half-Heusler PdZrGe (F-43m, No. 216), substrate: InAs(001)
functional: DFT-r2SCAN
epitaxial strain on InAs(001) (best simple match): 0.40 %
strain ε of the best symmetry-retaining coincidence lattice with InAs(001): 0.40 %
misfit strain ε on the InAs(001) substrate (optimal simple match with symmetry preserved): 0.40 %
MCIA on InAs(001) (mismatch ≤ 2%): 19 Å²

NiBa2SeO6 (P6_3mc, No. 186)
functional: r²SCAN+U
G: 61 GPa
elastic modulus: 154 GPa

GaAs(110) [F-43m] with a SrSnO3(001) [Pnma] overlayer
functional: r²SCAN+rVV10
separation work: 1.37 J m⁻²
minimum distance across the interface d_min: 1.95 angstrom
potential step due to the interface dipole: -1.19 eV

MoCuKCl6 (C2/c, No. 15)
functional: r²SCAN+U+rVV10 shifted to the HSE06 gap
theoretical absorption edge offset above Eg: 0.08 eV
absorption threshold for vertical transitions at α = 10 μm⁻¹: 2.21 eV
absorption coefficient at 589 nm from direct transitions: 4.9 per μm
ideal solar cell efficiency for a 0.5 μm thick absorber with direct absorption only: 20.1 %

Zr3Zn2In (P4/mmm)
functional: DFT-PBEsol
cell volume per atom: 19 Å³/atom

LT-Mo2ZrO8, ε_[001] = +2%, uniaxial
functional: DFT-PBEsol
energy relative to the unstrained structure: 1.896 meV per atom
uniaxial tensile stress (negative in compression): 1.644 GPa

KNaO4 (P2/c, No. 13)
functional: DFT-r2SCAN
energy above the ground-state hull: 21 meV per atom
atomization energy per atom: 3.09 eV atom⁻¹
mass per unit volume: 2.26 g/cc

Au5CuMg4 (P4/mmm, No. 123)
functional: DFT-r2SCAN
intraband plasma frequency: 7.77 eV
root-mean-square Fermi velocity: 12.2 ×10⁵ m/s
bulk resistivity × electron mean free path: 10.3 ×10⁻¹⁶ Ω m²
minimum plasma energy ħω_p: 7.50 eV
maximum plasma frequency: 7.91 eV
resistivity scaling figure of merit ρλ for the best axis: 9.76 ×10⁻¹⁶ Ω m²

Ba2Fe3O8 (P-1), at 600 K
functional: r²SCAN+U
frequency at 50% cumulative lattice thermal conductivity for 100 nm grains: 59 1/cm
frequency at 90% cumulative lattice thermal conductivity for 100 nm grains: 461 1/cm

Ga2InBSb3P (Cm, No. 8), under biaxial strain of +2% in the (010) plane
functional: r²SCAN+D3(BJ)-ATM
remark: doubtful
energy relative to the unstrained structure: 7.200 meV per atom

Rb2PtS2(011) [Immm] with a KHoS2(0001) [R-3m] overlayer
functional: r²SCAN+rVV10
separation work: 0.633 J m⁻²
minimum distance across the interface d_min: 2.99 angstrom
potential step due to the interface dipole: -1.55 eV

BiIn3Hf12 (P4/mmm, No. 123)
functional: DFT-r2SCAN
intraband plasma frequency: 2.83 eV
root-mean-square Fermi velocity: 3.27 ×10⁵ m/s
bulk resistivity × electron mean free path: 21.0 ×10⁻¹⁶ Ω m²
minimum plasma energy ħω_p: 2.46 eV
maximum plasma frequency: 3.00 eV
resistivity scaling figure of merit ρλ for the best axis: 18.9 ×10⁻¹⁶ Ω m²